Computed values

tetragonal FeCu<sub>2</sub>Al<sub>3</sub> (space group P4/mmm)
functional: r2SCAN meta-GGA
intraband plasma frequency: 4.92 eV
rms band velocity at the Fermi level: 8.22 ×10⁵ m/s
product of resistivity and mean free path: 17.6 ×10⁻¹⁶ Ω m²
minimum plasma energy ħω_p: 2.89 eV
largest principal plasma frequency: 5.67 eV
product of resistivity and electron mean free path along the most favourable axis: 13.5 ×10⁻¹⁶ Ω m²

monoclinic C6H6LiNO4 (space group P21/c)
functional: r²SCAN+rVV10
effective electron mass at 5° to the a direction: 2.1 m₀
electron effective mass along [010]: 4.7 m₀
effective electron mass at 5° to the ab-plane normal: 9.8 m₀

hexagonal Ca<sub>3</sub>Rh(CN)<sub>3</sub> (space group P6<sub>3</sub>/m), positive charge carriers (holes)
functional: HSE06 + spin-orbit coupling
thermopower at 300 K for a doping level of 1e+18 cm⁻³: 753 μV/K
thermopower at 300 K for a doping level of 1e+19 cm⁻³: 555 μV/K
thermopower at 300 K for a doping level of 1e+20 cm⁻³: 356 μV/K
thermopower at 300 K for a doping level of 1e+21 cm⁻³: 157 μV/K

InP/Mg<sub>0.75</sub>Zn<sub>0.25</sub>Se heterojunction (substrate: InP(110))
functional: HSE06 + spin-orbit coupling
remark: this method failed a lab check: barrier for electrons
conduction band lineup (Mg0.75Zn0.25Se measured from InP): 0.553 eV